Calculated properties

When CsI3Na2 in #164 is calculated with PBEsol, the softest optical mode frequency at q = 0 (negative if unstable) is 37.86 cm^-1, the average high-frequency dielectric constant is 3.326, the n_∞ (orientational average) is 1.824 and the birefringence n_∥ − n_⊥ relative to the optic axis is 0.031. We ran HSE06 on the (100) surface of ZnBeSe2 in Pmc21 (ending in BeSe over ZnSe, from the bulk band edges) and found that its surface electron affinity (EA) is 2.85 eV. When La2NaO6Ta in #14 (shear strain of +1.5% between the [010] and [100] directions) is calculated with HSE06, the softest optical mode frequency at q = 0 (negative if unstable) is 59.96 cm^-1. When P_{Se} in Mo2SSeTe2 in #1 (1 out of 6) is calculated with PET-OMat-S (machine-learned potential) (remark: doubtful: it includes the strain energy of another functional's geometry), the energy of substitution is 0.92 eV. We ran r2SCAN on CdNp4O12 in #2 and found that its energy above the hull (EAH) is 48 meV per atom, its atomization energy per atom is 5.98 eV atom⁻¹, its density is 7.45 g/cm³ and its formation energy E_f calculated with spin–orbit coupling (SOC) is -2.929 eV atom⁻¹. We ran B3LYP on B6La in #221 and found that its ΔE_f is -0.59 eV atom⁻¹. When B6La (Pm-3m) is measured, the formation enthalpy is -400.4 kJ/mol (298 K, solution calorimetry in Pt). When hole carriers in S2TeZn3 in #9 is calculated with r²SCAN+SOC, the peak τ-scaled power factor σS²/τ at room temperature under the constraint abs(S) ≥ 100 μV K⁻¹ is 6.3 ×10¹⁰ W/(m K² s). We ran r2SCAN on CoSn2 in #140 and found that its logarithmic volume derivative of the magnetic moment is 5.15 and its B is 105 GPa. When AuKO2 in #47 is calculated with r2SCAN, the high-frequency dielectric constant ε_∞ is 4.17, the lattice contribution to the static dielectric constant is 3.75, the refraction index is 2.04, the Δn is 0.744, the R (below E_g) is 0.117 and the electronic dipole polarizability is 7.79 Å³ per formula unit. When ordered Ir2Ge0.5Si0.5 in #123 is calculated with rev-vdW-DF2, the cell volume per atom is 15.4 Å³ per atom. When CdGaSbSe in R3m (at 600 K) is calculated with r²SCAN+rVV10, the frequency below which phonons contribute 50% of κ_L is 34 cm^-1 and the frequency below which phonons contribute 90% of κ_L is 78 cm^-1. When Fe2MoV3 in #65 is calculated with r2SCAN, the ω_p is 4.03 eV, the Fermi velocity v_F (rms) is 3.42 ×10⁵ m/s, the figure of merit ρ_0λ is 11.8 ×10⁻¹⁶ Ω m², the minimum plasma energy ħω_p is 3.90 eV, the Drude plasma energy (maximum over directions) is 4.17 eV and the figure of merit ρλ along the optimal transport axis is 11.1 ×10⁻¹⁶ Ω m². When RhTe2 in #12 is calculated with r²SCAN, from the optical spectrum, the free-carrier plasma energy is 2.30 eV. We ran r²SCAN+SOC on n-type conduction in C14H8Ag2N8 in #2 and found that its Seebeck coefficient α for a doping density of 1e+18/cm³ at 900 K is -691 uV/K, its Seebeck coefficient α for a doping density of 1e+19/cm³ at 900 K is -493 uV/K, its Seebeck coefficient α for a doping density of 1e+20/cm³ at 900 K is -296 uV/K and its Seebeck coefficient α for a doping density of 1e+21/cm³ at 900 K is -102 uV/K. When Na2AuZn in C2/m is calculated with r2SCAN, the calculated energy band gap is 0.00 eV. When scheelite-type O4VY is calculated with r2SCAN, the electron Fröhlich parameter α_e is 4.41, the conduction-band polaron binding energy is 316 meV, the hole Fröhlich coupling constant is 3.97, the hole polaron binding energy is 283 meV and the effective mass of the hole polaron is 9.5 mₑ. We ran r²SCAN+rVV10 shifted to the HSE06 gap on TlCmS2 in #166 and found that its n_∞ is 2.65, its high-frequency dielectric constant ε_∞ is 7.04, its RI at 589 nm is 2.87, its static electronic birefringence is 0.008, its birefringence value (Δn) at λ = 589 nm is 0.029 and its direct-transition absorption onset at α = 1 × 10⁴ cm⁻¹ is 3.03 eV. When F6Na2NiZn in #14 is calculated with r²SCAN+U, the hole effective mass along the b axis is 1.0 mₑ and the a-axis hole effective mass is 1.2 mₑ. When SrSiO3 in Pna21 is calculated with r2SCAN, the d_NN(Si–O) is 1.60 angstrom and the d_NN(Sr–O) is 2.39 angstrom. When rock-salt MgO is calculated with QSGW with the vertex, the bandgap E_g (QSGW + vertex) is 8.73 eV and the minimum vertical gap E_g,dir at the vertex-corrected QSGW level is 8.73 eV. Measurements on MgO (Fm-3m) find a band gap of 7.7 eV (approximate) and a band gap of 7.5 eV (rocksalt, approximate value). When the (110) surface of ErWB4 in Pbam is calculated with r2SCAN, the surface energy γ is 2.81 J m⁻². We ran r²SCAN+rVV10 shifted to the HSE06 gap on Ba4OSSe2 in #74 and found that its calculated absorption onset relative to the band gap is 0.31 eV, its direct-transition absorption onset at α = 10 × 10⁴ cm⁻¹ is 3.33 eV, its 589 nm absorption coefficient due to k-conserving transitions is 0.00 per μm and its ideal solar conversion efficiency of a 0.5 micron thick PV cell without phonon-assisted absorption is 6.2 %. When F_{Se} in As2Se3 in #2 (Wyckoff 2i, at 0.32 0.78 0.89 in direct coordinates) is calculated with r²SCAN+rVV10 with HSE06 band edges, the (+1/−1) CTL above the VBM is 0.69 eV and the (+1/−1) CTL below the CBM is 1.21 eV. When n-type conduction in Cd2CuGaTe4 in #121 is calculated with r²SCAN+SOC (remark: The undoped crystal's own electrons and holes change the coefficient by 10 μV/K or more up to 10¹⁸ per cm³ at 900 K, and the second set's often at heavier doping and lower temperature too. Those values hang on the gap, and on giving electrons and holes the same relaxation time. r2SCAN usually makes a gap too narrow. HSE06 gives these bands a gap of 1.09 eV), the Seebeck coefficient α for a doping density of 1e+18/cm³ at 600 K is -301 uV/K, the Seebeck coefficient α for a doping density of 1e+19/cm³ at 600 K is -160 uV/K and the Seebeck coefficient α for a doping density of 1e+20/cm³ at 600 K is -106 uV/K.